Computed values

With r2SCAN with HSE06 band edges, we obtain for a Ta-on-Zn antisite (Ta(Zn)) in trirutile ZnTa2O6 an emission width at 300 K (hole capture at charge +2) of 0.69 eV.